We ran PET-OMat-S (machine-learned potential) on Ag₃AuNi₆Sn₂ (P3m1) and found that its cell volume (Z = 1) is 195.1 Å³.
We ran PET-MAD-S 1.6 (machine-learned potential) on AgCl₂Na (R-3m) and found that its unit cell volume (hexagonal axes) is 262.7 Å³, its number of atoms in the cell is 12 and its volume per atom is 21.89 Å³.
We ran r2SCAN+U on F₅Mn₄O₃ (Imm2) and found that its conventional cell volume is 276.7 Å³ and its number of formula units Z is 2.
We ran r2SCAN+rVV10 on Cl₂Mn₂Te (P6₃/mmc) and found that its cell volume is 234.3 Å³ and its number of atoms in the cell is 10.